| compound | space group | functional | remark | result |
|---|---|---|---|---|
| CdI2-type CoBr2 | - | r2SCAN+D4 | - | unit cell volume 73.92 Å³; number of formula units Z 1 |
| GeRhTe3 | R-3 | r2SCAN+D3(BJ) | - | unit cell volume (hexagonal axes, 30 atoms) 800.8 Å³ |
| CuTaVO6 | P1 | PET-OMat-S (machine-learned potential) | not the ground state; doubtful: the cells may differ in a second way, such as a distortion that only some of them made, so their differences needn't come from the stated change | volume of the unit cell 108.5 Å³; number of atoms in the cell 9; volume per atom 12.05 Å³ |
| tetragonal ordered Sc0.5Al0.5N | P4/mmm | DFT (LDA) | - | cell volume V (4 atoms) 38.75 Å³ |
| EuCuScTe3 | Cmcm | r2SCAN+rVV10 | - | unit cell volume (Z = 4) 642.7 Å³ |
| monoclinic CoPtPd2Si4 | Pm | DFT (r2SCAN) | - | unit-cell volume (8 atoms) 112.0 Å³; volume per atom 14.00 Å³ |
| HfRhPtZn | I-4m2 | SOGGA11 | - | conventional cell volume (8 atoms) 127.8 Å³; volume per atom 15.98 Å³ |
| rhombohedral Ga2B5N6P | R3m | DFT (r2SCAN) | - | cell volume (hexagonal axes, 42 atoms) 346.6 Å³ |
| cubic LiZrIrSn | F-43m | DFT (r2SCAN) | - | unit cell volume 269.4 Å³; number of formula units Z 4 |
| cubic LiYGe | F-43m | r2SCAN+rVV10 | - | cell volume V (Z = 4) 284.6 Å³ |
| rhombohedral MgZnPt3Si | R3m | DFT (PBEsol) | - | volume of the unit cell (hexagonal axes) 279.8 Å³; number of formula units Z 3 |
| Ag3PSe4 | P-43m | OFR2 | - | conventional cell volume 196.8 Å³; number of formula units Z 1 |
| orthorhombic NbTiO4 | Cmmm | PET-MAD-S 1.6 (machine-learned potential) | - | unit cell volume 133.1 Å³; number of formula units Z 2 |
| tetragonal ordered Sn0.5Ge0.5P | I-42d | DFT (PBEsol) | - | conventional cell volume 345.4 Å³; number of atoms in the cell 16 |
| trigonal Cs2LiScBr6 | P-3m1 | r2SCAN+rVV10 | - | unit cell volume (Z = 1) 316.9 Å³ |
| tetragonal InP3N6 | I-42d | DFT (r2SCAN) | - | unit cell volume 468.0 Å³; number of atoms in the cell 40 |